Computed values

## tetragonal Hf₂SbN₂ (I4/mmm, tetragonal)
PBE results
cell volume: 177.8 Å³
number of atoms in the cell: 10

## Ti6C2O (P42/mnm)
r2SCAN+rVV10 results
unit cell volume: 228.4 Å³
number of formula units Z: 2
volume per atom: 12.69 Å³

## Ca3Ge(SO4)2(OH)6·3H2O (P63/mmc)
r2SCAN results
unit cell volume (Z = 2): 674.8 Å³

## Ba3Be3AsP2H3 (R3)
PBEsol results
cell volume V (hexagonal axes, Z = 3): 619.0 Å³
volume per atom: 17.19 Å³

## cubic HfZrRuCo (F-43m, cubic)
r2SCAN+rVV10 results
conventional cell volume (Z = 4): 265.4 Å³

## La2Co2Te (P63/mmc)
r2SCAN results
cell volume (Z = 2): 256.8 Å³

## trigonal Ti₂CoRu₂Si (P-3m1, trigonal)
r2SCAN results
unit cell volume: 79.74 Å³
number of atoms in the cell: 6
volume per atom: 13.29 Å³

## trigonal VCrMo₂N₄ (P-3m1, trigonal)
PBE results
remark: doubtful
volume of the unit cell: 74.19 Å³
number of formula units Z: 1
volume per atom: 9.274 Å³